First-principles data

At the DFT (r2SCAN) level, GaCoMnCr (F-43m, no. 216) shows a nearest-neighbour Cr–Ga distance of 2.56 Å, a nearest-neighbour Cr–Mn distance of 2.56 Å and a nearest-neighbour Mn–Co distance of 2.56 Å.
At the r²SCAN+rVV10 level, (C12H14N2)Cl2 (P-1, no. 2) shows a nearest-neighbour H–N distance of 1.06 Å, a nearest-neighbour C–H distance of 1.08 Å, a nearest-neighbour C–N distance of 1.34 Å, a minimum C–C interatomic distance of 1.37 Å and a nearest-neighbour H–Cl distance of 1.98 Å.
According to DFT (r2SCAN), Al4GaIr (I41/amd, no. 141) has a nearest-neighbour Ir–Al distance of 2.51 Å and a nearest-neighbour Ga–Al distance of 2.63 Å.
According to DFT (r2SCAN), Sr2Ag2AsP (P-6m2) has a nearest-neighbour Ag–As distance of 2.58 Å, a nearest-neighbour Ag–P distance of 2.58 Å and a nearest-neighbour Sr–Ag distance of 3.30 Å.
According to r²SCAN+rVV10, Sn4Ca3Te8 (C2/m, no. 12) has a nearest-neighbour Sn–Te distance of 3.03 Å and a nearest-neighbour Ca–Te distance of 3.13 Å.
According to DFT (r2SCAN), SnSr3Br4F4 (P4mm, no. 99) has a nearest-neighbour Sr–F distance of 2.50 Å, a nearest-neighbour Sn–F distance of 2.52 Å, a nearest-neighbour Sn–Br distance of 3.19 Å and a nearest-neighbour Sr–Br distance of 3.20 Å.
According to DFT (r2SCAN), Sc4SeS4 (C2/m, no. 12) has a nearest-neighbour Sc–S distance of 2.51 Å and a nearest-neighbour Sc–Se distance of 2.73 Å.
According to r²SCAN+U+rVV10, FeMnRb2Cl6 (Immm, no. 71) has a nearest-neighbour Fe–Cl distance of 2.46 Å, a nearest-neighbour Mn–Cl distance of 2.50 Å and a nearest-neighbour Rb–Cl distance of 3.51 Å.
At the DFT (r2SCAN) level, ScPt4ZnGa2 (P4/mmm) shows a nearest-neighbour Pt–Ga distance of 2.70 Å, a nearest-neighbour Pt–Zn distance of 2.70 Å and a nearest-neighbour Sc–Pt distance of 2.74 Å.
At the DFT (r2SCAN) level, Ir5RuCr6 (Immm, no. 71) shows a nearest-neighbour Cr–Ir distance of 2.65 Å and a nearest-neighbour Cr–Ru distance of 2.66 Å.
At the r²SCAN+rVV10 level, AgSr2N (R3m, no. 160) shows a nearest-neighbour Sr–N distance of 2.59 Å and a nearest-neighbour Sr–Ag distance of 3.31 Å.
At the DFT (r2SCAN) level, Ga2RhMgBa (P4/mmm, no. 123) shows a nearest-neighbour Rh–Ga distance of 2.43 Å, a nearest-neighbour Mg–Rh distance of 2.50 Å and a nearest-neighbour Ba–Mg distance of 3.43 Å.